Computed values

rhombohedral AlBiS6Sb2 (R3m, #160) / HSE06+D3(BJ) / lowest optical phonon at the zone centre (negative if imaginary) 23.70 cm⁻¹